Calculated properties

Within r2SCAN meta-GGA, tin-119 Mössbauer spectra of Sn2Ru2LaCa (P4mm) is found to have a mean IS (vs. CaSnO3 or SnO2) of 1.72 mm/s.